DFT results

- CaGeAs2 [I-42d]: r2SCAN atomic volume 25.7 Å3/atom
- CuAg3Cd2I8 [C2]: HSE06 atomic volume 38.4 Å3/atom
- CaAg2Al3 [P6/mmm]: r²SCAN+rVV10 atomic volume 19.0 Å3/atom
- SrPdSn2 [Cmcm]: PET-OMat-S (machine-learned potential) atomic volume 27.1 Å3/atom